Calculated properties

Rh9Y4Ge5 (R-3m, No. 166) by DFT-r2SCAN -> energy above the hull (EAH) 13 meV atom⁻¹, atomisation energy per atom 5.62 eV/atom, total density of states (TDOS) at EF 0.47 per eV per atom, γ_band 20.0 mJ/(mol K²), density 8.93 g/cm^3